{"formula": "KF·2H2O", "sg": "Pmc21", "xc": "r2SCAN", "index of refraction for a-polarized light": 1.381, "refractive index for light polarized along the b axis": 1.374, "index of refraction for c-polarized light": 1.387, "lab value": "refractive index = 1.35, refractive index = 1.352 (at 589 nm)"}